crystal; space group; theory; cell volume V [Å³]; number of formula units Z
Sn4SeS5; Pm, monoclinic; rVV10; 245.7; 1